Computed values

Q: What does HSE06+D3 give for Pd2PtS6 (space group P-1)?
A: The total spin moment per formula unit is 0.00 μB.

Task: estimate the LDA result for tetragonal Mg2Ag5Al (space group P4/mmm).
Answer: net moment per formula unit 0.00 μB

Q: What does r2SCAN give for CeZrSb (space group I4/mmm)?
A: The total spin moment is 0.00 μB per formula unit.

Task: estimate the HSE06 result for Cu2BeSnTe4 (space group I-4).
Answer: net magnetic moment 0.00 μB per formula unit